Computed values

Task: estimate the r²SCAN result for Y2Pd5Ge2 (space group P4/mmm) (remark: metallic, and in good metals electrons carry most of the heat).
Answer: bulk/shear modulus ratio 2.75, speed of sound (longitudinal) 4.67 km/s, speed of sound (transverse waves) 2.31 km/s, average elastic wave velocity v_m 2.59 km/s, Debye temp. 296 K and glass limit of κ_lat 0.76 W/m·K

Q: What does r2SCAN with HSE06 band edges give for the point defect N(Se) in orthorhombic Ag₂BiSbSe₄ (space group Imma) (Wyck. 8h, x/a = 0, y/b = 0.0, z/c = 0.25, allowed chemical potentials that minimize the defect's E_f)?
A: The E_form at the VBM (q = 0) is 2.96 eV and the E_form at the VBM (q = -1) is 2.96 eV.

Q: What does RPBE give for a (130)-oriented orthorhombic Hf₃GeN surface (space group Cmcm)?
A: The adsorption energy of atomic hydrogen at the GGA-RPBE level is -1.15 eV.

Task: estimate the PBEsol+DMFT at 600 K with no U on the anions result for sarcopside Fe3(PO4)2 (space group P21/c).
Answer: DMFT absorption onset (α = 5 μm⁻¹) in the insulating state 5.4 eV, α_DMFT(λ = 633 nm) 0.0 per μm, DMFT reflectance at 633 nm 8 %, energy gap of the paramagnetic state in the DFT+DMFT calculation of optical properties 2.8 eV and solar-weighted absorptance of the 200-nm-thick insulator film from dynamical mean-field theory 0.00 %

Q: What does r2SCAN+U give for triclinic Ag₃CrBr₂F₆ (space group P-1)?
A: The magnetic moment per atom is 0.00 μB/atom.

Q: What does r²SCAN give for CaPd2AsP (space group I4mm)?
A: The imaginary dielectric function ε_2 (interband only) at 3 eV is 10 and the imaginary dielectric function ε_2 (interband only) at 5 eV is 6.5.

Task: estimate the r2SCAN+rVV10 result for C10H12La2O16 (space group P21/c).
Answer: bulk/shear modulus ratio 2.19, speed of sound (longitudinal) 4.89 km/s, speed of sound (transverse waves) 2.61 km/s, average elastic wave velocity v_m 2.91 km/s, Debye temp. 404 K and glass limit of κ_lat 1.2 W/m·K

Q: What does r2SCAN with spin–orbit coupling give for La4CoZn3 (space group P4/mmm)?
A: The orbital contribution to the Co magnetic moment with spins oriented along the c axis is 0.065 μB and the orbital moment per Co atom (M ∥ a) is 0.063 μB.

Task: estimate the r2SCAN+rVV10 result for Cs4CuAuP2 (space group C2/m).
Answer: V/N 32.7 Å^3/atom

Q: What does r²SCAN give for monoclinic KNdPdO₃ (space group C2/m)?
A: The 3p orbital population per K atom (occupied states) is 6.0, the normalized first moment of the occupied K 3p projected density of states about the VBM is -13.04 eV, the 5d orbital population per Nd atom (occupied states) is 1.3, the normalized first moment of the occupied Nd 5d projected density of states about the VBM is -3.19 eV, the 4d orbital population per Pd atom (occupied states) is 8.5 and the normalized first moment of the occupied Pd 4d projected density of states about the VBM is -2.46 eV.

Task: estimate the HSE result for Ge3Si13 (space group R3m).
Answer: computed electronic band gap 1.11 eV

Task: estimate the r2SCAN+rVV10 result for MoSi2-type OsAl₂ (001) grown on tetragonal Zr₃GeO₈ (001).
Answer: ideal work of separation 2.36 J/m2, minimum atom–atom distance between film and substrate 1.73 Å and interface dipole -0.92 eV

Q: What does r²SCAN give for monoclinic BaSrPb₂Se₄ (space group P2/m)?
A: The Debye temperature Θ_D from the average sound velocity is 212.9 K.

Task: estimate the r²SCAN result for tetragonal Cu₂TeS (space group P-4m2).
Answer: CIE 1976 lightness 86, colour parameter a* -4, b* 69 and C* (CIELAB color) 69

Q: What does r²SCAN give for orthorhombic Y₃GaO (space group Cmcm)?
A: The 2p orbital population per O atom (occupied states) is 4.9 and the centroid of the occupied O 2p PDOS (E_F = 0) is -5.78 eV.

Task: estimate the PET-OMAD-S (machine-learned potential) result for trigonal Mg₂STe (space group P3m1).
Answer: single-crystal elastic constant C44 8.97 GPa, Poisson's ratio (Voigt–Reuss–Hill average) 0.379, longitudinal wave speed c_L in a polycrystal 4.271 km/s, polycrystalline shear wave velocity 1.883 km/s and Debye temperature Θ_D from the average sound velocity 209.6 K